First-principles data

Crystal; Symmetry; Case; Theory; Remark; Result
RhCo2Se6; C2/m, monoclinic; -; r2SCAN meta-GGA; -; "mean atoms-in-molecules (AIM) charge on Co 0.52 e; mean atoms-in-molecules (AIM) charge on Rh 0.29 e; mean atoms-in-molecules (AIM) charge on Se -0.22 e"
Ti2La3Ge4N11; P4bm, tetragonal; (101) surface; r2SCAN meta-GGA; may be polar; E_surf 1.61 J m⁻²
rosiaite-type NiSb2O6; P-31m; -; r2SCAN meta-GGA; -; "Hill shear modulus 73.46 GPa; polycrystalline Young's modulus (Hill) 189.7 GPa; stiffness matrix element C11 328.5 GPa; stiffness matrix element C12 154.8 GPa; stiffness matrix element C13 79.58 GPa; stiffness matrix element C33 176.8 GPa"
C4H4N2; P21/c, monoclinic; -; r2SCAN+rVV10; -; "density of states effective mass for electrons 7.9 m_0; effective DOS Nc (T = 300 K) 5.6e+20 cm^-3; splitting between the lowest and second-lowest conduction bands 0.00 eV; hole effective mass mp* 1.5 m_0; m*_DOS,h 2.0 m_0; effective density of states in the valence band at 300 K 6.9e+19 cm^-3"
Lu2CaO4; Pnma, orthorhombic; Lu-on-Ca antisite defect (LuCa); HSE06 hybrid DFT; -; "transition level ε(+/0) measured from the VBM 5.04 eV; transition level ε(+/0) measured down from the CBM 0.31 eV; transition level ε(0/−) measured from the VBM 5.21 eV; transition level ε(0/−) measured down from the CBM 0.14 eV"
V3RhIn12O28; P1, triclinic; -; r2SCAN meta-GGA; -; ΔHf -1.86 eV per atom
Ga4PAs2Sb; I-4, tetragonal; -; r2SCAN meta-GGA; -; mean atomic volume 23.5 Å3/atom
AlGaAsSb; R3m, rhombohedral; +3% shear deformation between [11-20] and [0001]; PET-OMat-S (machine-learned potential); without LO-TO splitting; maximum zone-center phonon frequency (no LO-TO splitting) 352 cm⁻¹